Simulation summary

RbBa2TaO5 (space group Immm) was studied in r2SCAN, where its hole effective mass along [010] equals 4.0 m₀, its m_h* (∥ c) equals 7.2 m₀ and its hole effective mass along a equals 7.6 m₀.
Within r2SCAN+rVV10, TaSeS (space group P3m1) is found to have a width of the photon-energy range with hyperbolic dispersion of 0.12 eV and an avg. Im ε_inter for λ from 800 to 2500 nm of 11.
ZrCuP (space group P-6m2) was studied in r2SCAN, where its Zr-site V_zz equals 1.11 ×10²¹ V/m², its electric field gradient asymmetry η at the zirconium nucleus equals 0.00, its magnitude of e²qQ/h at the Zr site equals 4.74 MHz, its max. NQR freq. (Zr) equals 1.42 MHz, its Cu-site V_zz equals -2.21 ×10²¹ V/m² and its electric field gradient asymmetry η at the copper nucleus equals 0.00.
Within r2SCAN+rVV10 shifted to the HSE06 gap, Cd3Ga2Cl8 (space group C2/m) is found to have a refractive index extrapolated to infinite wavelength of 1.92, an electronic dielectric constant of 3.67, a refractive index at 589 nm of 1.98, a long-wavelength refractive-index anisotropy of 0.013, an optical birefringence at 589 nm of 0.017 and an Abbe no. of 21.